Simulation summary

hexagonal AgLaO₂ (P6₃/mmc)
functional: DFT-PBEsol
unit cell volume (Z = 2): 123.8 Å³

cubic LiAc₂OsSe₆ (Fm3̄m)
functional: DFT-PBEsol
unit cell volume: 923.6 Å³
number of formula units Z: 4
volume per atom: 23.09 Å³